Calculated properties

When TiNbSi₂As₂ (P4mm) is calculated with rev-vdW-DF2 (remark: doubtful: it includes the strain energy of another functional's geometry), the E_f is -0.63 eV per atom. We ran DFT-HSE06 on Rb₃PO₃S (R3c) and found that its calculated E_g is 4.67 eV. When Na2Pa2O5Cl2 (I4/mmm) is calculated with DFT-r2SCAN, the energy above hull (E_hull) is 115 meV per atom, the cohesive energy of the solid is 5.98 eV per atom, the D_calc is 5.07 g cm⁻³ and the energy of formation including the spin-orbit interaction is -3.115 eV per atom. We ran r²SCAN+rVV10 shifted to the HSE06 gap on C14H12MnN2O6 (P21/c) and found that its calculated optical absorption onset relative to E_g is 0.06 eV, its direct absorption onset at α = 10 μm⁻¹ is 2.88 eV, its optical absorption coefficient for vertical transitions at a wavelength of 589 nm is 0.00 per μm and its theoretical maximum power conversion efficiency of a 0.5 μm thick solar cell from direct absorption is 8.1 %. In the lab, Rh on Si shows a Schottky barrier for electrons of 0.72 eV (300 K, n-type). We ran r²SCAN with HSE06 band edges on Rh on Si(001) and found that its Schottky barrier Φ_n is 0.58 eV and its Schottky barrier Φ_p is 0.54 eV. When Br on S's site in RuPS (P21/c) is calculated with r²SCAN with HSE06 band edges, the number of unpaired electrons in the +1 charge state is 0.00, the number of unpaired electrons in the 0 charge state is 1 and the number of unpaired electrons in the -1 charge state is 0.00. When Cs₂OsF₆ (cesium hexafluoroosmate(IV)) (P3̄m1) is calculated with r²SCAN shifted to the HSE06 gap, the n_⊥c (λ = 589 nm) is 1.60 and the refractive index n_c at 589 nm is 1.58. When La₂CoNiSi₄ (Amm2) is calculated with DFT-r2SCAN, the incompressibility K is 109 GPa. When C2H2Cs2N10 (P212121) is calculated with DFT-HSE06, the calculated direct band gap is 5.43 eV and the calculated band gap including spin-orbit coupling is 5.40 eV. We ran G0W0+BSE on C6H14N4O4S2 (P-1) (at 2 GPa) and found that its binding energy E_b of the lowest-energy direct exciton is 1.712 eV, its lowest dipole-allowed exciton energy is 4.604 eV and its RI at 589 nm (incl. excitons) is 1.714. When a (001) slab of ScAg₂ (I4/mmm) (Ag termination above Sc) is calculated with DFT-r2SCAN, the E_vac − E_F is 4.44 eV. When Ra2AcSbO6 (R-3) is calculated with DFT-r2SCAN, the m*_DOS (electrons) is 0.32 mₑ, the effective density of states in the conduction band at 300 K is 4.6e+18 per cm³, the energy separation to the next conduction band is 1.22 eV, the hole effective mass m_p* is 5.5 mₑ, the effective hole mass for density of states calculations is 20 mₑ and the VB effective density of states at 300 K is 2.3e+21 per cm³. When P63/mmc MoSe2(0001) on Fd-3m Ge(100) is calculated with r²SCAN+rVV10 with HSE06 band edges, the valence band discontinuity ΔE_v (positive if higher in MoSe₂) is -0.95 eV and the conduction band discontinuity ΔE_c (positive if higher in MoSe₂) is -0.22 eV. When Ag₂ZnSiSe₂S₂ (C2) is calculated with DFT-HSE06, the calculated minimum direct band gap is 2.481 eV. When Si on Hf's site next to a vacancy of Zr in HfZrO4 (Pc) (an ordered alloy) is calculated with DFT-r2SCAN (remark: the host may rearrange around Si_Hf–v_Zr(-1); Si_Hf–v_Zr(-4) may not be converged; Si_Hf–v_Zr can rearrange into a lower defect), the (-/4-) CTL above the VBM is 0.83 eV. When Ba₂La₂O₅ (Pnma) (at 300 K) is calculated with DFT-r2SCAN, the lattice heat conductivity is 1.2 W/m-K, the phonon thermal conductivity of the isotopically pure crystal is 1.2 W/m-K, the lattice thermal conductivity at a grain size of 100 nm is 1.1 W/m-K, the lattice component of thermal diffusivity is 0.67 mm²/s, the volumetric heat capacity at constant volume is 1.79 MJ/(m³ K) and the heat-capacity-weighted anharmonic linewidth (% of frequency) is 6.0. When ordered Cd₀.₁₂₅Zn₀.₈₇₅O (P3m1) (+2% biaxial strain in the (11-20) plane) is calculated with DFT-r2SCAN, the elastic strain energy is 5.716 meV per atom and the mean in-plane normal stress in the tension-positive convention is 3.883 GPa. We ran DFT-r2SCAN on Os3Ti on amorphous Al2O3 (remark: a learned potential made the glass; this method failed a lab check: effective work function on HfO₂) and found that its effective gate work function φ_m,eff is 4.55 eV. We ran DFT-r2SCAN on RbMnPaN₃ (P2₁/m) and found that its electron effective mass along b is 1.3 mₑ and its m_e* along c is 3.2 mₑ. When Ca₂ScAu₂ (P4/mbm) is calculated with DFT-r2SCAN, the Fermi-level DOS including spin-orbit effects is 0.63 per eV per atom. When Mg2GaPN4 (Pmn21) is calculated with DFT-r2SCAN (remark: signs depend on the cell's orientation), the Pockels tensor component r13 (electronic part) is -0.13 pm/V, the Pockels tensor component r33 (electronic part) is 0.37 pm/V, the Pockels tensor component r51 (electronic part) is -0.14 pm/V, the Pockels tensor component r23 (electronic part) is -0.39 pm/V and the Pockels tensor component r42 (electronic part) is -0.37 pm/V. When chalcopyrite Ga₀.₅Al₀.₅As is calculated with r²SCAN+rVV10, the magnetic moment is 0.00 μB per atom. We ran r²SCAN+rVV10 and r²SCAN on AsOF (P2₁) and found that its elastic stiffness C46 is -5.1 GPa. When MgFe₆Sn₆ (P6/mmm) is calculated with DFT-r2SCAN, the average Bader volume per Mg atom is 6.5 Å^3, the average Bader volume per Fe atom is 13.6 Å^3 and the average Bader volume per Sn atom is 22.5 Å^3. We ran r²SCAN+rVV10 with HSE06 band edges on P213 CoSi(110) on Fm-3m BaF2(110) (remark: this method failed a lab check: a barrier's change between two metals on one substrate) and found that its Schottky barrier Φ_n is 2.98 eV and its Schottky barrier Φ_p is 5.86 eV. When luzonite-type In₀.₂₅Ga₀.₇₅As is calculated with r²SCAN+rVV10, the heat capacity per unit mass at 300 K is 0.301 J/g·K. When C₉H₉N₃O₅ (P2₁) is calculated with r²SCAN+rVV10 shifted to the HSE06 gap, the refractive index at 589 nm at 22° to the c axis is 1.64, the refractive index along the b axis at 589 nm is 2.00 and the n(589 nm) at 32° from the a axis is 2.02. We ran DFT-r2SCAN on a-Al₂O₃ covered by PtTi (remark: a learned potential made the glass; this method failed a lab check: effective work function on HfO₂) and found that its effective gate work function φ_m,eff is 3.979 eV. In experiments on Ag2CO3 (P21/m), the band gap is 2.5 eV (monoclinic). We ran PBEsol+D3 on monoclinic disilver carbonate and found that its calculated largest eigenvalue gap in the neighborhood of the Fermi level is 0.426 eV and its calculated HOMO-LUMO energy gap ΔE_HL is 0.426 eV. When MnPtAl (P6₃/mmc) is calculated with DFT-r2SCAN, the G is 54.6 GPa, the elastic modulus is 146 GPa, the Poisson's coefficient ν is 0.34, the D_calc is 10.3 g cm⁻³, the incompressibility K is 151 GPa and the universal anisotropy is 1.1. We ran DFT-r2SCAN on Ag₉Si₂O₈(NO₃) (P1) and found that its incompressibility is 78 GPa. We ran r²SCAN+rVV10 on TbDyS₂Cl₂ (Pmm2) and found that its V/N is 26.5 A^3/atom.